Computed values

Nb₃In in P4/mmm | r2SCAN | free-carrier plasma energy without interband screening: 3.96 eV | minimum unscreened plasma energy over polarizations: 3.52 eV | energy of the lowest plasmon mode: 18.75 eV | Q_LSP (−ε′/ε″) at 633 nm: 0.04 | total solar absorptance of an opaque surface: 39 % | daylight transmission at 10 nm thickness: 17 %
Y₃IrPt₂Sn₃ in P-62m | r2SCAN | free-carrier plasma energy without interband screening: 3.59 eV | minimum unscreened plasma energy over polarizations: 3.06 eV | energy of the lowest plasmon mode: 14.93 eV | total solar absorptance of an opaque surface: 53 % | daylight transmission at 10 nm thickness: 25 % | hyperbolic bandwidth: 0.00 eV